First-principles data

[r²SCAN+U] Mn2Mo3O8 in P63mc: excess energy of the non-polar reference phase over the polar crystal = 257 meV/atom
[r²SCAN+rVV10] Ag2SiTe3 in Cmc21: excess energy of the non-polar reference phase over the polar crystal = 162 meV/atom
[DFT-r2SCAN] Rb2W3O9(TeO3) in P31c: excess energy of the non-polar reference phase over the polar crystal = 90.4 meV/atom
[DFT-r2SCAN] Ho3CuGeS7 in P63: excess energy of the non-polar reference phase over the polar crystal = 213 meV/atom